Computed values

With r2SCAN, we obtain for the lithium copper neptunium selenide Li2Cu2NpSe4 (space group C2/m) a volume of the conventional unit cell (18 atoms) of 377.3 Å³ and a volume per atom of 20.96 Å³.

Calculations on the hafnium tin molybdenum telluride HfSnMoTe6 (space group P1) with r2SCAN+rVV10 yield a unit cell volume of 1057 Å³ and a number of atoms in the cell of 36.

Calculations on the platinum silicide Pt5Si3 (space group Pbam) with HSE03 yield a unit cell volume (Z = 2) of 239.5 Å³.

Calculations on Mg2Pd6B (space group P4/mmm) with r2SCAN yield a unit cell volume (Z = 1) of 131.9 Å³ and a volume per atom of 14.66 Å³.

Calculations on intermetallic WPt4 (space group I4/m) with EAM (force field) yield a volume of the conventional unit cell (Z = 2) of 156.6 Å³.

Calculations on the barium nickel ruthenium telluride Ba2NiRuTe6 (space group P2) with r2SCAN yield a unit cell volume (Z = 8) of 2535 Å³.

With r2SCAN+rVV10, we obtain for GaIn3Zn4As4Te4 (space group Cm) a cell volume of 875.2 Å³ and a number of formula units Z of 2.

Calculations on TiOCl (space group Pmmn) with rev-vdW-DF2 yield a cell volume (Z = 2) of 96.84 Å³.

With r2SCAN, we obtain for the strontium palladium antimonide Sr3Pd7Sb2 (space group P2/m) a conventional cell volume (12 atoms) of 271.3 Å³.

Calculations on the lead tin bismuth oxide Pb4Sn2Bi2O13 (space group Imm2) with PBE yield a cell volume of 656.9 Å³ and a number of atoms in the cell of 42.

Calculations on intermetallic PtCu3 (space group Pm-3m) with RPBE yield a volume of the conventional unit cell of 53.28 Å³ and a number of formula units Z of 1.

Calculations on Nb2TiZr3Sc2C8 (space group C2/m) with PBEsol yield a unit cell volume of 374.9 Å³ and a number of formula units Z of 2.

Calculations on V2AmCr2La3O12 (space group P2) with r2SCAN+U yield a volume of the unit cell (20 atoms) of 236.0 Å³ and a volume per atom of 11.80 Å³.

With PET-OMAD-S (machine-learned potential), we obtain for intermetallic Ni3AgIn4 (space group Im-3m) a volume of the conventional unit cell of 256.2 Å³ and a number of atoms in the cell of 16.

Calculations on the lutetium scandium cobalt silicide LuScCo2Si4 (space group Amm2) with r2SCAN yield a volume of the conventional unit cell (Z = 2) of 228.0 Å³ and a volume per atom of 14.25 Å³.

With r2SCAN+U, we obtain for the strontium niobium vanadium oxide Sr4NbVO8 (space group Cmmm) a unit cell volume of 393.4 Å³, a number of formula units Z of 2 and a volume per atom of 14.05 Å³.

Calculations on the indium tin telluride InSnTe (space group R-3m) with r2SCAN+D3(BJ) yield a unit cell volume (hexagonal axes) of 647.9 Å³, a number of atoms in the cell of 18 and a volume per atom of 35.99 Å³.

With r2SCAN, we obtain for Ni4PtPdFe2B4 (space group Amm2) a unit cell volume of 232.6 Å³ and a number of formula units Z of 2.

Calculations on HfSiO4 (space group Cmmm) with r2SCAN yield a unit cell volume (Z = 2) of 121.7 Å³.

With r2SCAN, we obtain for the radium osmium oxide Ra2OsO6 (space group Pnnm) a unit cell volume of 276.5 Å³ and a number of formula units Z of 2.

Calculations on the barium manganese gold phosphide Ba2Mn2AuP3 (space group P3m1) with r2SCAN+rVV10 yield a cell volume of 190.0 Å³ and a number of formula units Z of 1.

With PBEsol, we obtain for Si7C (space group I-42m) a unit-cell volume (Z = 2) of 272.8 Å³.

With r2SCAN, we obtain for AlInNAs (space group P3m1) a unit-cell volume of 225.8 Å³, a number of atoms in the cell of 12 and a volume per atom of 18.81 Å³.

Calculations on PtCuO2 (space group P2/m) with vdW-DF2 yield a unit cell volume of 106.6 Å³ and a number of atoms in the cell of 8.

Calculations on Pb3Si5 (space group R3m) with PBEsol yield a volume of the unit cell (hexagonal axes, 24 atoms) of 673.3 Å³.

Calculations on the rubidium ruthenium oxide Rb3Ru2O6 (space group R3) with r2SCAN yield a conventional cell volume (hexagonal axes, Z = 6) of 1148 Å³.

Calculations on the zirconium titanium silicide Zr2Ti3Si4 (space group P41212) with r2SCAN yield a volume of the unit cell (36 atoms) of 583.9 Å³ and a volume per atom of 16.22 Å³.

With PET-OMat-S (machine-learned potential), we obtain for Al2SSe2 (space group Cc) a cell volume of 503.1 Å³ and a number of formula units Z of 4.

With PBEsol, we obtain for the magnesium cadmium iron oxide Mg2CdFeO4 (space group P4/mmm) a unit-cell volume (8 atoms) of 93.01 Å³.

With r2SCAN, we obtain for PtSi2 (space group Fm-3m) a unit cell volume of 191.6 Å³ and a number of formula units Z of 4.

With PBEsol, we obtain for BaHCl (space group P4/nmm) a conventional cell volume of 133.2 Å³, a number of formula units Z of 2 and a volume per atom of 22.20 Å³.

Calculations on Pb4SSeTe2 (space group P3m1) with r2SCAN yield a volume of the conventional unit cell of 628.6 Å³ and a number of formula units Z of 2.